Simulation summary

## HgAg$_2$SiSe$_2$S$_2$ [Pmn2$_1$]
r²SCAN results
volume of the conventional unit cell (Z = 2): 384.3 Å³

## Ni$_2$Co$_3$IrTa$_2$ [Cmmm]
MACE-MPA-0 (machine-learned potential) results
volume of the conventional unit cell: 205.3 Å³
number of formula units Z: 2

## Hf$_4$C [Pm$\bar{3}$m]
DFT-LDA results
volume of the conventional unit cell: 89.51 Å³
number of formula units Z: 1

## monoclinic ScNa2AsS4 [P2/m, #10]
MACE-MPA-0 (machine-learned potential) results
volume of the conventional unit cell (8 atoms): 164.7 Å³

## PdCs$_2$Sb$_2$ [Cmcm]
r²SCAN results
volume of the conventional unit cell: 800.2 Å³
number of formula units Z: 4

## NpLiBr$_6$ [R$\bar{3}$]
r2SCAN+U results
volume of the conventional unit cell (hexagonal axes, Z = 3): 758.6 Å³
volume per atom: 31.61 Å³

## β-lead(IV) oxide
PBEsol+D3(BJ) results
volume of the conventional unit cell (Z = 2): 83.03 Å³

## CsO$_3$Cl [R3m]
HSE results
volume of the conventional unit cell (hexagonal axes): 309.4 Å³
number of formula units Z: 3
volume per atom: 20.63 Å³

## hexagonal lanthanum oxysulfide [P$\bar{3}$m1]
GGA-PBE results
volume of the conventional unit cell (Z = 1): 99.65 Å³

## V$_2$Hg$_2$O$_7$ [C2/m]
GGA-PBEsol results
volume of the conventional unit cell (Z = 2): 322.3 Å³
volume per atom: 14.65 Å³

## FeCo2PdN [P4/mmm]
rVV10 results
volume of the conventional unit cell (5 atoms): 56.95 Å³

## Fe6ZnInN2 [Fm-3m]
GGA-PBEsol results
volume of the conventional unit cell: 428.0 Å³
number of atoms in the cell: 40